First-principles data

Crystal & Space group & Case & Functional & ε$_s$ \\
\hline
Al4PAs3 & R3m & +3% biaxial strain in the (0001) plane, other dimensions held & PBEsol & 11.9 \\